Computed values

Formula  Space group  Theory  Remark  Result
Bi₂O₃  Cm, No. 8  r2SCAN+rVV10  -  net magnetic moment 0.00 μB per formula unit
BaAu3Ge  P4/nmm  r2SCAN meta-GGA  -  total spin moment 0.00 μB per formula unit
VTiBa₂O₆  I4/mmm, No. 139  r2SCAN+U  -  magnetic moment 0.00 μB/formula unit
NaSmSe2  R-3m  GAM  other calculations of this phase find no net moment  net magnetic moment per f.u. 5.0 μ_B
HfTaO3N  P21/c  HSE06 hybrid DFT  -  total magnetic moment 0.00 μB per formula unit
Cd31Be8TaTe40  P1  r2SCAN+rVV10  the magnetic order is undecided  total magnetic moment per formula unit 3.00 μB
Pb2BeO3  R32  r2SCAN+rVV10  -  total spin moment 0.00 μB per formula unit
K₂GeSe₃  P2₁/c, No. 14  r2SCAN+rVV10  -  total spin moment 0.00 μB per formula unit
AgSrP  P6₃/mmc, No. 194  r2SCAN meta-GGA  -  magnetic moment per formula unit 0.00 μB
Sr2LaRhO6  P21/c  r2SCAN meta-GGA  -  magnetic moment 2.0 μB/formula unit
BiK₂H  Cmcm, No. 63  r2SCAN meta-GGA  -  magnetic moment per formula unit 0.00 μB
GaIr₂LaSi  P4/nmm, No. 129  r2SCAN meta-GGA  -  magnetic moment per formula unit 0.00 μB
BeFeMnTi  F4̄3m, No. 216  r2SCAN meta-GGA  -  net moment per formula unit 3.0 μB
MnCr  Pm3̄m, No. 221  r2SCAN+rVV10  -  total spin moment per formula unit 0.8 μB
VMg₃O₄  Cmmm, No. 65  HISS  not the ground state  magnetic moment per formula unit 3.00 μB
Na8Cd  I4/mmm  r2SCAN+rVV10  -  total spin moment per formula unit 0.00 μB
LaRb₂Sb₄O₁₂F  C2/m, No. 12  r2SCAN+rVV10  -  magnetic moment per formula unit 0.00 μB
SnNb2O5  Pc  r2SCAN+rVV10  -  total spin moment per formula unit 0.00 μB
Al₂ZnGeSb₄  P222₁, No. 17  r2SCAN+rVV10  -  magnetic moment 0.00 μB per formula unit
Pd₃CaSr₂P₃  P6̄2m, No. 189  r2SCAN meta-GGA  -  magnetic moment 0.00 μB/formula unit
Al4CO4  Cmc21  r2SCAN meta-GGA  -  magnetic moment 0.00 μB/formula unit
Al₂MgO₄  Cm, No. 8  r2SCAN meta-GGA  -  magnetic moment 0.00 μB per formula unit
Sn₃SiO₅  P2/c, No. 13  r2SCAN+rVV10  -  total spin moment per formula unit 0.00 μB
Ag2PbZnTe3S  Cm  r2SCAN+rVV10  -  net magnetic moment 0.00 μB per formula unit
DyHO₂  P2₁/m, No. 11  HSEsol  other calculations of this phase find no net moment  net moment 5.0 μB/formula unit
ReTaS₄  P6̄m2, No. 187  rVV10  -  net magnetic moment per f.u. 0.27 μ_B
CoBaP₂O₇  P1̄, No. 2  r2SCAN+U  -  magnetic moment 0.00 μB per formula unit
V₆Li₅O₁₂  P1̄, No. 2  r2SCAN meta-GGA  another spin order may be lower  total spin moment per formula unit 10.99 μB
Ti₂AsF  P2₁/m, No. 11  r2SCAN+rVV10  the magnetic order is undecided  net moment 0.2 μB/formula unit
NbCsF₆  R3̄, No. 148  r2SCAN+rVV10  -  total magnetic moment per formula unit 0.00 μB
V₄CeCa₃O₁₂  Pm, No. 6  r2SCAN+U  -  net moment 0.90 μB/formula unit
Heusler SnCo₂Zr  Fm3̄m, No. 225  DFT (PBEsol)  -  net magnetic moment per f.u. 2.00 μ_B